Computed values

We ran r2SCAN shifted to the HSE06 gap on Na2CdPtO4 (P2/m) and found that its refractive index for 589 nm light polarised at an angle of 35° to the a-axis is 2.06, its n(589 nm) at 15° from c is 2.26 and its refractive index n along [010] at λ = 589 nm is 2.30. We ran PET-MAD-S 1.6 (machine-learned potential) on Ni2B (I4/mcm) (under 6 GPa pressure) and found that its lowest optical-branch frequency at the BZ center (negative for an imaginary mode) is 141.9 cm⁻¹. We ran r2SCAN+rVV10 on La4O4Se3(110) with an Au(110) overlayer and found that its closest atomic contact across the interface is 2.37 Å and its interface dipole barrier is 0.872 eV. We ran r2SCAN on Na5TaO5 (C2/c) and found that its single-axis rms displacement u_rms (Na, 298 K) is 0.110 Å, its single-axis rms displacement u_rms (Ta, 298 K) is 0.072 Å and its single-axis rms displacement u_rms (O, 298 K) is 0.100 Å. When a film of SrZnO2(100) on AlAs(110) is calculated with r2SCAN+rVV10 with HSE06 band edges, the valence band offset (SrZnO2 relative to AlAs) is -0.26 eV and the conduction band offset (SrZnO2 relative to AlAs) is 1.61 eV. We ran MS-PBEl on VCu3 (Fm-3m) and found that its DOS near EF (about ±0.2 eV) is 0.547 states/eV per atom and its average band velocity magnitude at EF is 3.041 10⁵ m/s. When RbGeBr2F (P21/m) is calculated with r2SCAN+rVV10, the energy above the ground-state hull is 80 meV per atom, the atomisation energy per atom is 3.38 eV/atom and the mass density is 3.39 g/cm³. When electron transport in Li4GeO4 (Cmcm) is calculated with HSE06 + SOC, the 600 K Seebeck coefficient when doped to 1e+18 carriers per cubic centimeter is -512 uV/K, the 600 K Seebeck coefficient when doped to 1e+19 carriers per cubic centimeter is -316 uV/K and the 600 K Seebeck coefficient when doped to 1e+20 carriers per cubic centimeter is -138 uV/K. We ran GW (G₀W₀@r2SCAN) on CaSiTeO6 (P312) and found that its theoretical electronic band gap is 6.60 eV. We ran vdW-DF on rhombohedral KNbO3 (R3m) ((10-10) biaxial strain, ε = -0.5%) and found that its energy difference ΔE with respect to the unstrained lattice is 0.084 meV per atom and its average in-plane normal stress (+ tensile, − compressive) is -0.056 GPa. We ran DD-RSH-CAM on a vacancy on the Te sublattice in Bi4SnTe7 (P-3m1) (Wyckoff position 2d (1/3, 2/3, 0.65)) (remark: further charges may be stable) and found that its charge-state transition level (+2/0) referenced to the VBM is 0.41 eV and its charge-state transition level (+2/0) under the CBM is 0.25 eV. When Ni2Rh3Cu (C2/c) is calculated with r2SCAN, the magnetic moment is 0.67 μ_B/atom. When Al on Si's site in Cu2CdSiSe4 (Pmn21) (in the growth that favours it most) is calculated with r2SCAN with HSE06 band edges, the E_f(q = 0, EF = E_VBM) is 0.92 eV and the E_f(q = -1, EF = E_VBM) is 0.99 eV. When MgV8(PO4)12 (P1) is calculated with r2SCAN+U, the mean Bader charge on magnesium atoms is 1.77 e, the mean Bader charge on vanadium atoms is 2.39 e, the mean Bader charge on phosphorus atoms is 3.91 e and the mean Bader charge on oxygen atoms is -1.41 e. We ran HSE06 on Ge7Si5 (Pm) and found that its theoretical electronic band gap is 1.00 eV. When the LaGa0.5Sc0.5O3–KTa0.75Nb0.25O3 heterointerface, pseudomorphic on SrTiO3(001) is calculated with a dielectric-dependent hybrid + SOC, the valence band offset (LaGa0.5Sc0.5O3 relative to KTa0.75Nb0.25O3) is 0.141 eV, the theoretical band gap of LaGa0.5Sc0.5O3 is 6.711 eV and the theoretical band gap of KTa0.75Nb0.25O3 is 3.551 eV. When the (111) surface of Zr2NiAs (P21/m) (no spin) is calculated with r2SCAN+rVV10, the work function φ is 3.88 eV. When Sc4As3Te (Cmmm) is calculated with PBEsol, the K0 is 88 GPa. We ran r2SCAN on Sr2Au3In4Ga (P-4m2) and found that its mean atomic volume is 24.9 A^3/atom. When LiTlIBr (P63mc) is calculated with r2SCAN+rVV10, the I-site Vzz is -3.05 ×10²¹ V/m², the electric field gradient asymmetry η at the iodine nucleus is 0.00, the I quadrupolar coupling constant CQ (absolute value) is 50.7 MHz, the highest-frequency I NQR line is 15.2 MHz, the Br-site Vzz is 4.34 ×10²¹ V/m² and the electric field gradient asymmetry η at the bromine nucleus is 0.00. We ran r2SCAN+rVV10 on ordered SnSe0.75S0.25 (Pm) and found that its S-site Vzz is -4.69 ×10²¹ V/m², its electric field gradient asymmetry η at the sulfur nucleus is 0.25, its S quadrupolar coupling constant CQ (absolute value) is 7.87 MHz and its highest-frequency S NQR line is 3.97 MHz. When tavorite-type LiNi(SO4)F is calculated with r2SCAN+U, the mean atomic volume is 10.8 A^3/atom. When ZrNbAl2Ga2 (Imm2) is calculated with PBEsol, the DOS near EF (about ±0.4 eV) is 0.378 states/eV per atom, the G_Hill is 89.03 GPa, the VRH-averaged elastic modulus E is 219.3 GPa, the highest phonon frequency at q = 0 for the cell used in the calculation is 473.6 cm⁻¹, the E_mix (ref. ZrNbAl4 and ZrNbGa4, both F-43m) is -33.68 meV per atom and the ν (Hill average) is 0.232. When HfV6Ge6 (P6/mmm) is calculated with r2SCAN, the theoretical electronic band gap is 0.00 eV. When VNi2Pd (P4/mmm) is calculated with PBEsol, the mean atomic volume is 12.0 A^3/atom. When SrZn2As2 (P-3m1) is calculated with HSE06 + SOC, the Sa (undoped, 600 K) is -479 uV/K, the Sa (undoped, 900 K) is -365 uV/K, the intrinsic c-axis thermopower at 600 K is 905 uV/K and the intrinsic c-axis thermopower at 900 K is 587 uV/K. When C30H40S8 (P-1) is calculated with r2SCAN + SOC, the valence-band spin-splitting energy is 0.00 meV, the valence-band spin-splitting constant is 0.00 eV Å, the SOC-induced conduction-band spin splitting is 0.00 meV and the SOC-induced spin-splitting parameter α (conduction band) is 0.00 eV Å. When Li2SnS3 (C2/c) is calculated with a photovoltaic cell's simulation (drift-diffusion, with HSE06's gap and AMSET on r2SCAN's bands), the laser power converter efficiency at a wavelength of 520 nm is 2.25 %, the FF under 520 nm laser irradiation is 57 %, the short-circuit current density Jsc normalized to laser irradiance at 520 nm is 26 mA/W and the Voc (520 nm laser) is 1.55 V. When La2Sb2TeS (P4mm) is calculated with r2SCAN+rVV10, the L* value is 62, the CIE a* is 2, the CIELAB yellow-blue coordinate b* is -2 and the chroma in the CIE L*a*b* colour space is 3. We ran r2SCAN on Ti3Fe2Ag (P4/mmm) and found that its elastic stiffness constant C11 is 215 GPa, its elastic stiffness constant C12 is 61.3 GPa, its elastic stiffness constant C13 is 90.3 GPa, its elastic stiffness constant C33 is 189 GPa, its elastic stiffness constant C44 is 59.0 GPa and its elastic stiffness constant C66 is 43.4 GPa. We ran r2SCAN+rVV10 on Mg2In5Bi4 (P2/m) and found that its theoretical electronic band gap is 0.00 eV. When holes in Ga2Te2S (Imm2) is calculated with HSE06 + SOC, the 900 K Seebeck coefficient when doped to 1e+18 carriers per cubic centimeter is 681 uV/K, the 900 K Seebeck coefficient when doped to 1e+19 carriers per cubic centimeter is 484 uV/K, the 900 K Seebeck coefficient when doped to 1e+20 carriers per cubic centimeter is 295 uV/K and the 900 K Seebeck coefficient when doped to 1e+21 carriers per cubic centimeter is 141 uV/K.